{"compound": "AgCrS2", "space_group": "R-3m", "method": "r²SCAN", "formation energy [eV/atom]": -0.74}
{"compound": "Ta3Sb/a-SiO2 interface", "method": "r²SCAN with HSE06 band edges", "remark": "a learned potential made the glass; doubtful", "hole barrier [eV]": 4.743}